First-principles data

According to r2SCAN+rVV10, FrBiO2 (space group C2/c) has a shortest Bi–O distance of 2.08 angstrom and a shortest Fr–O distance of 3.06 angstrom.